Simulation summary

The complex formed by a H interstitial and Re at the W position in tungstenite (WS2) (P63/mmc, No. 194) was studied in DFT-HSE06, where its metastable transition level below conduction band (+2/+1) equals 1.24 eV and its metastable transition level below conduction band (+1/0) equals 1.30 eV.